Simulation summary

- 4H-silicon carbide, Si_C–B_C: HSE06 (remark: at or just beyond a band edge in HSE06) ε(+2/+1) − Ev -0.06 eV, Ec − ε(+2/+1) 3.20 eV
- I41md TaP(101) on Pmc21 ScAlN2(100) [wurtzite (11-20)], fit 2: r2SCAN+rVV10 shortest distance across the interface 2.11 Å, interface dipole barrier 0.212 eV